Calculated properties

Compound; Space group; Theory; Result
Nb3MoC4; R-3m; HSE03; unit cell volume (hexagonal axes, 24 atoms) 259.5 Å³
RbLi2AcF6 (rubidium lithium actinium fluoride); P4/mmm; r2SCAN; unit cell volume (Z = 1) 123.4 Å³
double perovskite cesium sodium iron chloride; -; rVV10; "unit cell volume 1095 Å³; number of atoms in the cell 40"
Cd4S2SeTe; P3m1; PET-OMat-S (machine-learned potential); "unit cell volume 235.8 Å³; number of formula units Z 1"
Au (gold); -; vdW-DF2; "unit cell volume 82.82 Å³; number of atoms in the cell 4"
CuS2; Pa-3; LDA; unit cell volume (12 atoms) 182.7 Å³
intermetallic PdAl2; Fm-3m; PBEsol; "unit cell volume (12 atoms) 206.4 Å³; volume per atom 17.20 Å³"
CsRbTc2I6 (cesium rubidium technetium iodide); Fm-3m; r2SCAN; unit cell volume (40 atoms) 1640 Å³
BaHfPb2O6 (barium hafnium lead oxide); P4mm; MACE-MPA-0 (machine-learned potential); unit cell volume (10 atoms) 156.9 Å³
TiMo2RuN2 (titanium molybdenum ruthenium nitride); Imm2; PBEsol; "unit cell volume 138.3 Å³; number of formula units Z 2"
LiAlO2 (lithium aluminate); I-42d; r²SCANh; unit cell volume (16 atoms) 159.8 Å³
SiGe4C3; I-42m; PBEsol; unit cell volume (16 atoms) 223.7 Å³